First-principles data

Within r²SCAN, CaFeMnP<sub>2</sub> (I-4m2, no. 119) is found to have a lowest ω<sub>opt</sub>(Γ) (< 0 if imaginary) of 181.9 1/cm.